Calculated properties

r2SCAN with HSE06 band edges run on LiSi2N3 (Cmc21), Si_i defect, growth conditions most conducive to defect formation finished: formation energy at the VBM for charge state -3 = 21.87 eV
r2SCAN with HSE06 band edges run on 15R-SiC (R3m), P on Si's site, site 3a at 0 0 0.27, in the growth that favours it most finished: formation energy at the VBM for charge state +1 = -1.41 eV, formation energy at the VBM for charge state 0 = 1.39 eV
r2SCAN with HSE06 band edges run on ordered Ga0.5Al0.5F3 (R-3), O_F defect, growth conditions most conducive to defect formation finished: formation energy at the VBM for charge state +1 = 0.03 eV, formation energy at the VBM for charge state 0 = 1.98 eV, formation energy at the VBM for charge state -1 = 6.97 eV
r2SCAN with HSE06 band edges run on chalcopyrite In0.5Ga0.5P, Si_Ga defect, growth conditions most conducive to defect formation finished: formation energy at the VBM for charge state +1 = -0.92 eV, formation energy at the VBM for charge state 0 = 1.04 eV, formation energy at the VBM for charge state -1 = 3.53 eV
r2SCAN+rVV10 with HSE06 band edges run on zirconium molybdate (C2/m), Mo_i defect, growth conditions most conducive to defect formation (remark: further charges may be stable) finished: formation energy at the VBM for charge state +6 = -10.65 eV, formation energy at the VBM for charge state +5 = -9.27 eV, formation energy at the VBM for charge state +4 = -7.28 eV, formation energy at the VBM for charge state +3 = -4.66 eV, formation energy at the VBM for charge state +2 = -1.77 eV
r2SCAN with HSE06 band edges run on orthorhombic calcium metagermanate perovskite, F_O defect, 4c site (0.49, 0.25, 0.57), most favorable growth conditions for this defect finished: formation energy at the VBM for charge state +1 = -2.11 eV, formation energy at the VBM for charge state 0 = 1.75 eV
r2SCAN+rVV10 with HSE06 band edges run on h-BN (P63/mmc), Sb on B's site, in the growth that favours it most finished: formation energy at the VBM for charge state +2 = 3.93 eV, formation energy at the VBM for charge state +1 = 4.08 eV, formation energy at the VBM for charge state 0 = 4.78 eV, formation energy at the VBM for charge state -1 = 9.76 eV, formation energy at the VBM for charge state -2 = 14.41 eV
r2SCAN+rVV10 with HSE06 band edges run on Zn3BeTe4 (I-42m), v_Be defect, growth conditions most conducive to defect formation finished: formation energy at the VBM for charge state +2 = 2.22 eV, formation energy at the VBM for charge state 0 = 1.83 eV, formation energy at the VBM for charge state -1 = 2.02 eV, formation energy at the VBM for charge state -2 = 2.60 eV
r2SCAN+rVV10 with HSE06 band edges run on CdInAsS (R3m), v_As defect, growth conditions most conducive to defect formation (remark: further charges may be stable) finished: formation energy at the VBM for charge state +3 = 1.51 eV, formation energy at the VBM for charge state +2 = 1.71 eV, formation energy at the VBM for charge state +1 = 1.31 eV, formation energy at the VBM for charge state 0 = 1.94 eV, formation energy at the VBM for charge state -1 = 2.68 eV
r2SCAN with HSE06 band edges run on ordered Mg0.25Zn0.75Se (P-43m), Mg_Zn defect, growth conditions most conducive to defect formation finished: formation energy at the VBM for charge state 0 = 0.02 eV
r2SCAN with HSE06 band edges run on Cu6As4S9 (P1), N on S's site, site 1a at 0.25 0.49 1.01, in the growth that favours it most finished: formation energy at the VBM for charge state 0 = 2.42 eV, formation energy at the VBM for charge state -1 = 2.45 eV
r2SCAN with HSE06 band edges run on BaGa2Si2O8 (C2/c), F_O defect, 8f site at (0.14, 0.05, 0.4), most favorable growth conditions for the defect finished: formation energy at the VBM for charge state +1 = -2.45 eV, formation energy at the VBM for charge state 0 = 2.41 eV, formation energy at the VBM for charge state -1 = 6.61 eV
r2SCAN with HSE06 band edges run on wurtzite gallium nitride (P63mc), C_Ga defect, growth conditions most conducive to defect formation (remark: further charges may be stable) finished: formation energy at the VBM for charge state +1 = 2.54 eV, formation energy at the VBM for charge state 0 = 5.71 eV, formation energy at the VBM for charge state -1 = 9.58 eV
r2SCAN+rVV10 with HSE06 band edges run on ZnBeTe2 (Pmn21), v_Be defect, growth conditions most conducive to defect formation (remark: further charges may be stable) finished: formation energy at the VBM for charge state -1 = 1.88 eV, formation energy at the VBM for charge state -2 = 2.29 eV
r2SCAN+rVV10 with HSE06 band edges run on ordered CdTe0.25Se0.75 (Pmm2), v_Se defect, at (0, 0.26, 0.78), Wyckoff 2g, synthesis conditions most conducive to this defect (remark: further charges may be stable) finished: formation energy at the VBM for charge state +2 = 0.06 eV, formation energy at the VBM for charge state +1 = 1.25 eV, formation energy at the VBM for charge state 0 = 1.62 eV
r2SCAN+rVV10 with HSE06 band edges run on thorium nitride bromide (P4/nmm), N_Br defect, growth conditions most conducive to defect formation (remark: further charges may be stable) finished: formation energy at the VBM for charge state -2 = 7.38 eV